First-principles data

MgV₃O₆ (P1̄) / r²SCAN+D3 / conventional cell volume (Z = 2): 195.8 Å³
SnI₂O₆F₂ (P2₁) / HSE06+D3 / volume of the unit cell: 328.0 Å³ / number of formula units Z: 2
In2GaSb3 (I-4m2) / PBEsol / volume of the unit cell: 391.0 Å³ / number of formula units Z: 2
CsCd(NO₂)₃ (R3) / HSE06 / unit-cell volume (hexagonal axes): 503.2 Å³ / number of formula units Z: 3 / volume per atom: 15.25 Å³